Simulation summary

When SnGe6Se8 (R-3, No. 148) is calculated with r2SCAN+rVV10, the formation energy relative to the convex hull is 85 meV per atom, the atomization energy per atom is 3.50 eV per atom, the crystal density is 5.07 g/cm3 and the SOC-corrected formation energy is -0.198 eV per atom.

We ran r2SCAN + SOC on electrons in BaBi2O6 (P-31m) and found that its thermopower at 300 K for a doping level of 1e+18 cm⁻³ is -400 μV/K, its thermopower at 300 K for a doping level of 1e+19 cm⁻³ is -210 μV/K and its thermopower at 300 K for a doping level of 1e+20 cm⁻³ is -69 μV/K.

When ordered Sn0.5Si0.5C (Cm, No. 8) is calculated with LDA, the volume per atom is 12.8 Å3/atom.

When electron transport in BaSrHfZrO6 (P2_1, No. 4) is calculated with HSE06 + SOC, the largest ratio of power factor to scattering time at 300 K with a thermopower of at least 100 μV/K in magnitude is 8.7 ×10¹⁰ W/(m K² s) and the largest ratio of power factor to scattering time at 600 K with a thermopower of at least 100 μV/K in magnitude is 35 ×10¹⁰ W/(m K² s).

We ran r²SCAN on Sr2NiGa3Ge4 (P-4m2, No. 115) and found that its mean atoms-in-molecules (AIM) charge on Sr is 1.39 e, its mean atoms-in-molecules (AIM) charge on Ni is -0.31 e, its mean atoms-in-molecules (AIM) charge on Ga is -0.01 e and its mean atoms-in-molecules (AIM) charge on Ge is -0.61 e.

We ran r²SCAN on Rb2NaIrO6 (Fm-3m, No. 225) and found that its minimum iridium–oxygen bond distance d_min is 1.84 angstrom, its minimum sodium–oxygen bond distance d_min is 2.38 angstrom and its minimum rubidium–oxygen bond distance d_min is 2.99 angstrom.

We ran r²SCAN on La7Al (Fm-3m) and found that its volume per atom is 33.1 Å3/atom.

When tetragonal AgInSe2 is calculated with vdW-DF2, the computed band-gap energy is 0.00 eV. In experiments on it, the band gap is 1.18 eV.

When Sr2SnC3 (C2/m) is calculated with r2SCAN+rVV10, the formation energy from the elements is -0.25 eV per atom.

We ran HSE06 on ZnMnO2 (Pna2_1, No. 33) and found that its computed min. direct gap is 2.22 eV.

We ran r²SCAN on CaMgAg4Ga2 (R-3m, No. 166) and found that its EFG asymmetry parameter η at the Ga site is 0.00, its unsigned quadrupole coupling constant (QCC) of Ga is 17.0 MHz and its highest pure quadrupole resonance frequency of gallium is 8.50 MHz.

When Ti3GaN (Pm-3m) is calculated with r²SCAN, the interband ε2 at 3 eV is 18 and the interband ε2 at 5 eV is 7.3.

When As at the Si position in sinoite (Si2ON2) is calculated with HSE06, the transition level (-/+) above Ev is 3.63 eV, the transition level (-/+) below Ec is 2.96 eV, the transition level (3-/-) above Ev is 5.62 eV and the transition level (3-/-) below Ec is 0.97 eV.

We ran TM on Au2CuSn (R3m, No. 160) and found that its density of states within about 0.4 eV of the Fermi energy is 0.349 states/eV per atom.

When Sc4Sb2AsSe (P2/m, No. 10) is calculated with r²SCAN, the small-sphere absorption in water over the 400–700 nm range is 13 μm²/μm³ and the small-sphere absorption in water over the 700–1350 nm range is 6.8 μm²/μm³.

We ran r²SCAN on GaZrSbO6 (P42nm) (at 600 K) and found that its frequency below which phonons contribute 50% of κL in 100 nm grains is 98 cm⁻¹ and its frequency below which phonons contribute 90% of κL in 100 nm grains is 264 cm⁻¹.

When cubic perovskite TlMnCl3 (Pm-3m) is calculated with optB86b-vdW, the volume per atom is 24.4 Å3/atom.

When TlAgPb2Cl6 (R3, No. 146) is calculated with r2SCAN+rVV10, the CBM effective mass is 1.40 m0.

When Co2MoAl (Fm-3m, No. 225) is calculated with r²SCAN, the crystal density is 7.96 g/cm3, the atomization energy per atom is 4.88 eV per atom and the electronic DOS g(EF) is 0.63 per eV per atom.

We ran r²SCAN on HfZr2In (P4/mmm) and found that its plasma frequency ωp is 3.77 eV, its Fermi-surface rms average of vF is 4.07 ×10⁵ m/s, its resistivity–mean free path product (ρλ) is 14.5 ×10⁻¹⁶ Ω m², its lowest free-carrier plasma energy is 3.70 eV, its maximum Drude plasma frequency is 3.81 eV and its ρ0λ along the best axis is 14.4 ×10⁻¹⁶ Ω m².

When ordered WSe1.5S0.5 (P-6m2, No. 187) is calculated with HSE06 + SOC, the Seebeck coefficient along a at zero doping and T = 600 K is -157 μV/K and the Seebeck coefficient along a at zero doping and T = 900 K is -113 μV/K.

We ran r2SCAN+rVV10 on AgPdO2 (P2/m, No. 10) and found that its formation energy from the elements is -0.47 eV per atom.

We ran r²SCAN on thortveitite-type Y2Si2O7 ((100)-plane biaxial strain: -0.75%) and found that its lowest zone-center optical phonon frequency (negative if imaginary) is 109.5 cm⁻¹, its average high-frequency dielectric constant is 3.065 and its polarization-averaged long-wavelength refractive index is 1.751. In experiments on unstrained Y2Si2O7 (phase not stated), the refractive index is 1.731 (at 589 nm, least principal value).

When F at the Se position in ordered Mg0.125Zn0.875Se (F-43m, No. 216) (16e (0.13, 0.13, 0.13), under optimal growth conditions for forming this defect) is calculated with r2SCAN with HSE06 band edges, the formation energy ΔEf with the Fermi level at the center of the bandgap is 1.57 eV.

We ran r²SCAN on Al in dilute solid solution in V5Se4 (C2/m, No. 12) (remark: it replaces V) and found that its solution enthalpy at the solid solubility limit is 1.89 eV and its solute misfit volume is 1.4 Å³ per solute atom.

We ran r2SCAN+U+rVV10 on Na3Fe2Br8 (C2/m, No. 12) and found that its volume magnetization μ0M is 0.28 T and its spin polarisation at the Fermi level is -100 %.

We ran r²SCAN on ε-Cu15Si4 and found that its shear modulus is 62.2 GPa, its Young's modulus E is 166 GPa, its Poisson's ratio is 0.33, its crystal density is 7.97 g/cm3, its bulk modulus of elasticity is 164 GPa and its universal anisotropic index is 0.27. In experiments on it, the density is 7.78 g/cm³ (cubic).

When La2Cu2In (P4/mbm, No. 127) is calculated with r²SCAN, the relative increase in electrical resistivity with temperature at 300 K is 0.34 % per K, the electrical resistivity at 77 K is 17 micro-ohm cm, the resistivity of a 8 nm nanowire along the most favorable of the three axes at 300 K is 75 micro-ohm cm, the current-weighted carrier mean free path ℓ (300 K) is 2.5 nm, the Drude scattering time τ at 300 K is 5.6 fs and the κel at 300 K from the Wiedemann–Franz relation is 9.4 W/(m·K).

When P2/c InNbO4(110) on Cmc21 Rb2S3(100) is calculated with r2SCAN+rVV10 with HSE06 band edges, the VBO (InNbO4 − Rb2S3) is -3.28 eV and the CBO (InNbO4 − Rb2S3) is -0.80 eV.

We ran r²SCAN on Ge7Si (Cm) (+0.75% uniaxial strain along [100]) and found that its ΔE vs. the undeformed cell is 0.564 meV per atom and its uniaxial stress (tension positive) is 1.270 GPa.

When Y4RuIr3 (I4/mmm, No. 139) is calculated with r²SCAN, the minimum yttrium–iridium bond distance d_min is 2.95 angstrom and the minimum yttrium–ruthenium bond distance d_min is 2.95 angstrom.

We ran PBEsol on TaFe3 (Fm-3m) and found that its net spin moment is 1.25 μB per atom.